Task: estimate the PBEsol result for AuGaS2 [R-3m, No. 166].
Answer: unit cell volume (hexagonal axes, 12 atoms) 237.6 Å³

Task: estimate the LDA result for Cd3HgMn2Te6 [P3m1, No. 156] (remark: not the ground state).
Answer: unit cell volume 383.2 Å³ and number of atoms in the cell 12